Computed values

When ordered In0.25Al0.75P0.5Sb0.5 in C2 is calculated with revPBE0, the volume is 26.0 A^3/atom.
When CuZn3O3 in Cmc2_1 is calculated with r²SCAN, the volume is 11.8 A^3/atom.